DFT results

* Hg₃Cd₃S₂Se₄ (space group P1, No. 1): MACE-MPA-0 (machine-learned potential) volume of the unit cell (12 atoms) 351.5 Å³
* Be₂Cd₃Se₄Te (space group R3m, No. 160): DFT (PBEsol) volume of the unit cell (hexagonal axes) 736.6 Å³, number of atoms in the cell 30, volume per atom 24.55 Å³
* RhSbCo2O6 (space group R3): PBE+U volume of the unit cell (hexagonal axes) 331.8 Å³, number of atoms in the cell 30
* PdYAs (space group F4̄3m, No. 216): DFT (r2SCAN) volume of the unit cell (12 atoms) 255.9 Å³
* Mo₃HfSe₂Te₆ (space group P3m1, No. 156): r2SCAN+rVV10 volume of the unit cell 306.7 Å³, number of formula units Z 1
* AlCuTeSe (space group Cc, No. 9): DFT (r2SCAN) volume of the unit cell (16 atoms) 390.1 Å³, volume per atom 24.38 Å³
* Fe₃N₃H₂ (space group Cmcm, No. 63): DFT (r2SCAN) volume of the unit cell 314.6 Å³, number of formula units Z 4
* layered perovskite distrontium iridium tetroxide: DFT (r2SCAN) volume of the unit cell (56 atoms) 776.7 Å³
* WLi₂NaO₃F₃ (space group R3, No. 146): hybrid DFT (HSE06) volume of the unit cell (hexagonal axes) 343.3 Å³, number of atoms in the cell 30
* Mg₂BaSb₂ (space group P3̄m1, No. 164): LAK volume of the unit cell (5 atoms) 168.1 Å³
* Y₄P₂O₃ (space group P6̄m2, No. 187): SevenNet-0+D3(BJ) (machine-learned potential) volume of the unit cell 166.1 Å³, number of formula units Z 1, volume per atom 18.46 Å³
* Ni₂TiSc₃ (space group P4/mmm, No. 123): DFT (r2SCAN) volume of the unit cell (6 atoms) 103.8 Å³
* Ba2YPd4Sn3 (space group P-4m2): DFT (r2SCAN) volume of the unit cell (Z = 1) 251.6 Å³, volume per atom 25.16 Å³
* Ga₂MgS₃Se (space group P1, No. 1): SevenNet-l3i5 (machine-learned potential) volume of the unit cell 165.7 Å³, number of atoms in the cell 7
* ordered Nb₀.₅Ta₀.₅Si₂ (space group F222, No. 22): DFT (PBE) volume of the unit cell (24 atoms) 355.1 Å³
* PtTaGe (space group P2₁/m, No. 11): hybrid DFT (HSE06) volume of the unit cell 96.44 Å³, number of atoms in the cell 6